Calculated properties

- Ti4GaSn [P-6m2]: r²SCAN volume of the conventional unit cell (6 atoms) 102.9 Å³
- Ni3Sn-type InTi3: r²SCAN+rVV10 unit cell volume (Z = 2) 142.5 Å³
- Ba2HfO4 [I4/mmm]: optB88-vdW unit cell volume (Z = 2) 236.5 Å³, volume per atom 16.89 Å³
- RhPtCu2 [R-3m]: r²SCAN cell volume (hexagonal axes) 159.0 Å³, number of atoms in the cell 12
- F3LiPd [R3c]: BEEF-vdW volume of the unit cell (hexagonal axes) 389.1 Å³, number of atoms in the cell 30
- NdO6TaTi [Pna2_1]: r²SCANh cell volume V 438.8 Å³, number of formula units Z 4, volume per atom 12.19 Å³
- Br3OSb [C2/m]: rVV10 volume of the unit cell (Z = 4) 513.8 Å³
- Al3Pt [Pm-3m]: LDA conventional cell volume 58.29 Å³, number of atoms in the cell 4
- Ti4MnN2 [Cmcm]: r²SCAN cell volume 335.7 Å³, number of atoms in the cell 28
- alpha-O3W [P4/nmm]: r²SCAN unit cell volume (8 atoms) 111.5 Å³
- PbPo4Sb2 [R-3m]: r²SCAN+rVV10 unit cell volume (hexagonal axes) 733.3 Å³, number of formula units Z 3, volume per atom 34.92 Å³
- AsMnTi [P-62m]: PBE unit-cell volume (9 atoms) 126.2 Å³
- B7C5Li6 [P-62m]: PBE volume of the conventional unit cell (18 atoms) 142.2 Å³, volume per atom 7.900 Å³
- Co3Ta [I4/mmm]: MACE-MPA-0 (machine-learned potential) unit cell volume (16 atoms) 196.7 Å³
- Si: PBEsol unit cell volume (8 atoms) 160.2 Å³
- Ge2SnV3 [Imm2]: r²SCAN (remark: doubtful) cell volume V 226.1 Å³, number of atoms in the cell 12
- zinc-blende AlAs [F-43m]: PET-OMat-S (machine-learned potential) volume of the unit cell 188.4 Å³, number of atoms in the cell 8
- LiNiRhTa [I-4m2]: HSE06 unit-cell volume 106.0 Å³, number of atoms in the cell 8, volume per atom 13.26 Å³
- Ca2GaSr [P4/mmm]: PBEsol cell volume V (4 atoms) 136.9 Å³
- Al3GaN2AsSb [Pmm2]: PBEsol unit cell volume 141.9 Å³, number of atoms in the cell 8
- Zn3Sb2 [P-3m1]: r²SCAN unit cell volume (Z = 1) 110.7 Å³
- Mo2RhCu [P4/mmm]: PBEsol conventional cell volume 55.35 Å³, number of formula units Z 1, volume per atom 13.84 Å³
- Se4SnZr [I-4]: r²SCAN volume of the conventional unit cell (Z = 2) 395.7 Å³
- NiCr2O4 [Fd-3m]: MACE-MPA-0 (machine-learned potential) unit-cell volume (56 atoms) 599.4 Å³, volume per atom 10.70 Å³